Simulation summary

Compound & Space group & Theory & Remark & Bulk over shear modulus & Longitudinal sound speed [km/s] & Transverse sound speed [km/s] & Mean sound speed [km/s] & Debye temperature [K] & Minimum lattice thermal conductivity [W/(m K)] \\
\hline
Ti₄Sb₃ & I4̄3d & DFT (r2SCAN) & metallic, and in good metals electrons carry most of the heat & 1.74 & 5.36 & 3.05 & 3.39 & 375 & 0.88 \\
cubic Sr₂Si & Fm3̄m & DFT (r2SCAN) & - & 1.56 & 4.34 & 2.55 & 2.83 & 253 & 0.47 \\
Ba₅Cr₅O₁₄ & C2/m & r2SCAN+U & - & 2.00 & 5.66 & 3.10 & 3.45 & 425 & 1.1 \\
CuNi₉O₁₀ & P1̄ & r2SCAN+U & - & 2.20 & 7.02 & 3.73 & 4.17 & 593 & 1.8 \\